Computed values

With r2SCAN+U+rVV10, we obtain for C₂H₆CoO₆ (P2₁/c) a magnetic moment per formula unit of 0.00 μB.